Calculated properties

SiGe (Imm2, orthorhombic)
functional: DFT (PBE)
E_f: 0.1 eV per atom